Simulation summary

cubic InAs(110) covered by cubic CdSe(110) / r²SCAN+rVV10 / ideal work of separation 1.14 J m⁻² / shortest interatomic distance across the interface 2.60 angstrom / dipole-induced energy shift at the interface 0.23 eV
LaInTe₂ (Amm2) / HSE06+SOC / a-axis electrical conductivity per relaxation time σ/τ of the undoped material at room temperature 0.0023 ×10¹⁸ per Ω m s / a-axis electrical conductivity per relaxation time σ/τ of the undoped material at 600 K 0.30 ×10¹⁸ per Ω m s / a-axis electrical conductivity per relaxation time σ/τ of the undoped material at 900 K 1.8 ×10¹⁸ per Ω m s / relaxation-time-normalized electrical conductivity of the undoped crystal parallel to the b axis at room temperature 0.00087 ×10¹⁸ per Ω m s / relaxation-time-normalized electrical conductivity of the undoped crystal parallel to the b axis at 600 K 0.14 ×10¹⁸ per Ω m s / relaxation-time-normalized electrical conductivity of the undoped crystal parallel to the b axis at 900 K 1.1 ×10¹⁸ per Ω m s
SrMg₂Pt(001) (Cmcm), Mg-terminated, with SrPt beneath / DFT (r2SCAN) / E_vac − E_F 3.24 eV
C₁₄H₁₂CoN₂O₁₀ (P-1) / hybrid DFT (HSE06) / calculated E_g (direct) 2.76 eV
Ba₂FeOsO₆ (R-3m) / r²SCAN+U / calculated E_g (direct) 1.48 eV / calculated electronic band gap E_g with SOC included 0.89 eV
Mg3Al8 (C2/m) / DFT (r2SCAN) / C44 46.3 GPa / C55 32.9 GPa / C66 43.9 GPa / C15 -3.8 GPa / C25 -4.0 GPa / C35 5.5 GPa
SrAg₂AlSi (Imm2) / DFT (r2SCAN) / N_4d(E_F) of Sr in states/(eV·Sr atom) 0.55 / N_4d(E_F) of Ag in states/(eV·Ag atom) 0.047 / N_3p(E_F) of Al in states/(eV·Al atom) 0.33 / N_3p(E_F) of Si in states/(eV·Si atom) 0.38
La₃ReO₈ (Cmcm) / DFT (r2SCAN) / average Bader volume of La 18.2 Å3 / average Bader volume of Re 8.6 Å3 / average Bader volume of O 13.2 Å3